vdW-DF3-opt1 predicts that Pd [Fm-3m] (-0.75% biaxial strain in the (111) plane) has an average DOS within approximately ±0.2 eV of the Fermi level of 2.262 states/eV per atom and a Fermi velocity averaged over the Fermi surface of 2.886 10⁵ m/s.

DFT (r2SCAN) predicts that Nb$_{4}$AlGeC$_{2}$ [P-6m2, hexagonal] has an average DOS within approximately ±0.2 eV of the Fermi level of 0.352 states/eV per atom.

DFT (LDA) gives SrZn$_{3}$Ga [I4mm, tetragonal] (ε$_{biax}$ = -0.75% in the (110) plane) an average DOS within approximately ±0.2 eV of the Fermi level of 0.454 states/eV per atom.

SCAN predicts that dimanganese boride [I4/mcm, tetragonal] (-3% [100] uniaxial strain) has an average DOS within approximately ±0.2 eV of the Fermi level of 0.802 states/eV per atom.

r²SCAN-L gives TiCuAl [P4/nmm, tetragonal] an average DOS within approximately ±0.2 eV of the Fermi level of 0.640 states/eV per atom.

PBEsol+D3(BJ) predicts that ordered BaGa$_{1.5}$Al$_{0.5}$ [Cm, monoclinic] has an average DOS within approximately ±0.2 eV of the Fermi level of 0.500 states/eV per atom.

mBEEF predicts that L12 Pt$_{3}$Sn [Pm-3m, cubic] (shear strain of +1.8% between the [110] and [001] directions) has an average DOS within approximately ±0.2 eV of the Fermi level of 0.297 states/eV per atom, a Fermi velocity averaged over the Fermi surface of 3.262 10⁵ m/s, a strain energy of 1.129 meV atom⁻¹ and a shear component of the stress tensor of 1.352 GPa.

r²SCAN+rVV10 predicts that YNiAl4Sn2 [R-3m] (on the lattice of YNiAl4Ge2) has an average DOS within approximately ±0.2 eV of the Fermi level of 0.189 states/eV per atom.

HSE03 predicts that Nb$_{6}$AlSn [Pm-3, cubic] has an average DOS within approximately ±0.2 eV of the Fermi level of 1.102 states/eV per atom.

DFT (r2SCAN) predicts that AlB2-type niobium diboride [P6/mmm, hexagonal] (ε$_{biax}$ = -0.8% in the (10-10) plane) has an average DOS within approximately ±0.2 eV of the Fermi level of 0.322 states/eV per atom, a Fermi velocity averaged over the Fermi surface of 8.671 10⁵ m/s, a strain energy of 2.392 meV atom⁻¹ and an avg. in-plane stress (+ = tension) of -5.267 GPa.

DFT (r2SCAN) gives the (110) surface of Li8Pb3 [C2/m] (12.1 Å film) an average DOS within approximately ±0.2 eV of the Fermi level of 0.247 states/eV per atom.

hybrid DFT (HSE06) gives the (001) ZrMoGe surface [Pnma, orthorhombic] (12.4 Å thick film) an average DOS within approximately ±0.2 eV of the Fermi level of 0.467 states/eV per atom.